Calculated properties

## half-Heusler TiCoSb in F-43m, As on Sb's site, in the growth that favours it most
r2SCAN with HSE06 band edges results
ΔHf (EF = E_VBM + Eg/2): 0.22 eV

## diamond cubic Si in Fd-3m, Ir on Si's site, in the growth that favours it most
r2SCAN with HSE06 band edges results
ΔHf (EF = E_VBM + Eg/2): 2.17 eV

## Ti2CaO5 in Pbam, missing oxygen atom (VO), site 4f at 0 0.5 0.29, in the growth that favours it most
r2SCAN with HSE06 band edges results
remark: further charges may be stable
ΔHf (EF = E_VBM + Eg/2): -2.01 eV

## Cd3BeS4 in I-42m, Pr on Cd's site, site 2a at 0 0 0, in the growth that favours it most
r2SCAN with HSE06 band edges results
ΔHf (EF = E_VBM + Eg/2): 0.68 eV

## Ag4HgGe2S7 in Cc, Al on Ge's site, site 4a at 0.35 0.33 0.78, in the growth that favours it most
r2SCAN with HSE06 band edges results
ΔHf (EF = E_VBM + Eg/2): 0.30 eV

## Ag3P11 in Cm, substitutional silicon on the phosphorus site (SiP), site 4b at 0.33 0.28 0.27, in the growth that favours it most
r2SCAN with HSE06 band edges results
ΔHf (EF = E_VBM + Eg/2): 0.49 eV

## beta-Ga2O3, substitutional carbon on the oxygen site (CO), site 4i at 0.5 0 0.76, in the growth that favours it most
r2SCAN with HSE06 band edges results
remark: further charges may be stable
ΔHf (EF = E_VBM + Eg/2): 3.52 eV

## ZnHgS2 in Pmn2_1, missing zinc atom (VZn), in the growth that favours it most
r2SCAN with HSE06 band edges results
ΔHf (EF = E_VBM + Eg/2): 1.29 eV

## MgBi2S4 in C2/m, missing sulfur atom (VS), site 4i at 0.17 0 0.68, in the growth that favours it most
r2SCAN with HSE06 band edges results
remark: further charges may be stable
ΔHf (EF = E_VBM + Eg/2): 1.12 eV

## yavapaiite-type BaGeP2O8 in C2/m, missing germanium atom (VGe), in the growth that favours it most
r2SCAN with HSE06 band edges results
ΔHf (EF = E_VBM + Eg/2): 5.18 eV

## double perovskite Ca2NaIO6, hydrogen at an interstitial site (H_i), in equilibrium with the phases into which the crystal would decompose
r2SCAN with HSE06 band edges results
remark: further charges may be stable
ΔHf (EF = E_VBM + Eg/2): 1.25 eV

## wurtzite BeO in P6_3mc, missing oxygen atom (VO), in the growth that favours it most
r2SCAN with HSE06 band edges results
remark: further charges may be stable
ΔHf (EF = E_VBM + Eg/2): 2.03 eV

## ZnMo2O7 in P21, Li on Zn's site, in the growth that favours it most
r2SCAN with HSE06 band edges results
ΔHf (EF = E_VBM + Eg/2): 0.80 eV

## half-Heusler BiPdHo, missing palladium atom (VPd), in the growth that favours it most
r2SCAN with HSE06 band edges results
ΔHf (EF = E_VBM + Eg/2): 0.48 eV

## Hg(NO3)(OH) in P21/c, interstitial Li, in equilibrium with the phases into which the crystal would decompose
r2SCAN+rVV10 with HSE06 band edges results
remark: further charges may be stable
ΔHf (EF = E_VBM + Eg/2): 0.83 eV

## CdS in P6_3mc, substitutional yttrium on the cadmium site (YCd), site 2b at 1/3 2/3 0.17, in the growth that favours it most
r2SCAN+rVV10 with HSE06 band edges results
ΔHf (EF = E_VBM + Eg/2): 0.25 eV